Within DFT (r2SCAN), tetragonal PdMn₃ (space group P-4m2, No. 115) is found to have a ferromagnetic stabilization energy relative to the lowest competing magnetic order of -207 meV per magnetic atom.